Li2NbSe2 (space group Fmm2) was studied in rev-vdW-DF2, where its volume of the unit cell equals 837.3 Å³ and its number of formula units Z equals 8.

Cu2SbAs (space group Amm2, No. 38) was studied in DFT-r2SCAN, where its unit cell volume equals 153.8 Å³ and its number of formula units Z equals 2.

Within PBE+D3(BJ), W2MoReS8 (space group P-6m2) is found to have a cell volume V (Z = 1) of 207.0 Å³.

Within DFT-r2SCAN, Li2Si3O7 (space group Pbcm) is found to have a unit cell volume (Z = 4) of 572.6 Å³.